Computed values

PBEsol+DMFT predicts that the (100) surface of BaFeSi3 [I4mm] (10.6 Å film) has an electronic heat capacity coefficient γ of 25.850 mJ/(mol K²).